Calculations on substitutional N at the Al(001)/Si(001) interface, on the Si site (0.42×10¹⁴ per cm²) with r2SCAN meta-GGA (remark: another sort of site lies lower; the contact is strongly strained; an idealized interface; this method failed its lab check) yield an energy of segregation from the silicon interior to the interface of -2.87 eV.
With r2SCAN meta-GGA, we obtain for Ni as an interstitial at the interface of SiO2 on Si(110), abrupt model (0.8×10¹⁴ per cm²) (remark: an idealized interface; this method failed its lab check) an energy of segregation from the silicon interior to the interface of -0.11 eV and an upward shift of the SiO$_{2}$ band edges relative to silicon caused by the dopant of -0.02 eV.
Calculations on Si(001)/MoSi$_{2}$(110) heterointerface with S atoms occupying Si sites (1.12×10¹⁴ per cm²) with r2SCAN meta-GGA (remark: a lone dopant may differ; an idealized interface; this method failed its lab check) yield an energy of segregation to the interface from within MoSi$_{2}$ of -2.51 eV and a change in the conduction-band Schottky barrier with dopant segregation (doped − undoped) of -0.33 eV.
Calculations on Te_As or Te_P at the In$_{0.5}$Ga$_{0.5}$As/InP(001) interface (0.72×10¹⁴ per cm²) with r2SCAN meta-GGA yield an energy of segregation to the interface from within InP of -0.06 eV and an energy of segregation to the interface from within In$_{0.5}$Ga$_{0.5}$As of 0.08 eV.